Simulation summary

r²SCAN+U shifted to the HSE06 gap predicts that CrNbO4 [C2/m] has a refractive index for 589 nm light polarised at an angle of 16° to the a-axis of 2.17, a b-axis refractive index at 589 nm of 2.19 and a refractive index (589 nm, 33° from c) of 2.28.
r²SCAN+rVV10 with HSE06 band edges predicts that a vanadium substitutional on W in WOF4 [I4] (Δμ at the growth limit of lowest defect ΔHf) has a ΔEf(q = 0) with the Fermi energy at the VBM of 2.37 eV and a ΔEf(q = -1) with the Fermi energy at the VBM of 4.85 eV.
r²SCAN predicts that Sm3Ga5O12 [Ia-3d] (remark: 4f levels left out) has an energy above the ground-state hull of 0.0 meV/atom and a theoretical density of 6.86 g/cm3. In the lab, Sm3Ga5O12 (Ia-3d) shows a density of 6.857 g/cm³ (garnet, cubic, 293 K, X-ray).
r²SCAN+rVV10 gives a-SiLaOxNy (Si:La = 67:33, O:N = 45:55) (remark: a learned potential made the glass; this method failed its lab check; its conductivities tend to be low) an Allen-Feldman thermal conductivity at 600 K of 0.899 W m-1 K-1.
SevenNet-l3i5 (machine-learned potential) predicts that ZnLaCoAl2 [P4/mmm] has a mean atomic volume of 18.9 Å³ per atom.
r²SCAN predicts that MnPdCu2 [Pmmn] has a ħω_p of 6.21 eV, a √⟨v_F²⟩ of 7.10 ×10⁵ m/s, a product of resistivity and mean free path of 10.0 ×10⁻¹⁶ Ω m², a minimum plasma frequency of 5.85 eV, a largest intraband plasma frequency of 6.53 eV and a product of resistivity and electron mean free path along the most favourable axis of 9.13 ×10⁻¹⁶ Ω m².
Boltzmann equation in r²SCAN+rVV10 gives K3SbSe4 [R3c] a Wigner coherence term as a fraction of the total lattice thermal conductivity at 300 K (r2SCAN, Boltzmann transport) of 47.98 %, a r2SCAN Boltzmann-transport lattice thermal conductivity anisotropy (highest/lowest direction) at 300 K of 1.10, a minimum principal component of κph(300 K) from the BTE at the r²SCAN level of 0.32 W m-1 K-1, a mean relative phonon linewidth at 300 K (BTE, r2SCAN) of 6.55 % and a mean κ_lat at T = 300 K obtained by solving the phonon Boltzmann equation with r2SCAN force constants of 0.34 W m-1 K-1.
r²SCAN+rVV10 predicts that CaCu5-type YCo5(10-10) on top of tetragonal Ag2BaGeS4(110) has a shortest interatomic distance across the interface of 2.23 angstrom and an interface dipole Δ of -0.12 eV.